CrScO4 (C222_1) / r2SCAN+U shifted to the HSE06 gap / refractive index at 589 nm (along a): 2.77 / refractive index at 589 nm (along b): 2.56 / refractive index at 589 nm (along c): 2.64
WO3 (P2_1/c) / r2SCAN / elastic constant (C11): 159 GPa / elastic constant (C12): 63.4 GPa / elastic constant (C13): 37.0 GPa / elastic constant (C22): 97.4 GPa / elastic constant (C23): 18.9 GPa / elastic constant (C33): 170 GPa